{"compound": "Rb3La3NpO8", "space_group": "R-3m", "method": "r2SCAN shifted to the HSE06 gap", "refractive index at long wavelengths": 1.80, "electronic permittivity": 3.23, "refractive index at 589 nm": 1.83, "birefringence at long wavelengths": 0.110, "birefringence at 589 nm": 0.119, "Abbe number": 34}
{"compound": "BeS", "space_group": "P-3m1", "method": "r2SCAN+rVV10 shifted to the HSE06 gap", "refractive index at long wavelengths": 2.15, "electronic permittivity": 4.60, "refractive index at 589 nm": 2.20, "birefringence at long wavelengths": 0.023, "birefringence at 589 nm": 0.024, "Abbe number": 33}